compound, system, functional, remark, change in the conduction-band Schottky barrier with dopant segregation (doped − undoped) [eV]
type-A CoSi2(111)/Si(111) interface with Sb substituted for Si, areal density 1.95 × 10¹⁴ cm⁻², DFT (r2SCAN), an idealized interface; this method failed its lab check, -0.12
Se in place of As at the interface of TiN(001) on In0.5Ga0.5As(001), 0.72×10¹⁴ per cm², DFT (r2SCAN), the Fermi level reaches a band edge; an idealized interface; this method failed its lab check on Si and Ge, 0.17
Ge-doped Ti5Si3(10-11)/Si(001) interface (Ge on Si site), areal density 0.56 × 10¹⁴ cm⁻², DFT (r2SCAN), an idealized interface; this method failed its lab check, 0.00
N-doped NiSi(212)/Si(001) interface (N on Si site), areal density 1.69 × 10¹⁴ cm⁻², hybrid DFT (HSE06), another sort of site lies lower; a coarse k-mesh; an idealized interface; the same calculation in r2SCAN failed its lab check, 0.00
La in place of Ti at the interface of TiSi(010) on Si(110), 1.59×10¹⁴ per cm², hybrid DFT (HSE06), a lone dopant may differ; an idealized interface; the same calculation in r2SCAN failed its lab check, -0.18
S_N substitutional defect at the TiN(111)/GaN(10-10) heterointerface, areal density 3.03 × 10¹⁴ cm⁻², hybrid DFT (HSE06), a lone dopant may differ; an idealized interface; the same calculation in r2SCAN failed its lab check on Si and Ge, -0.66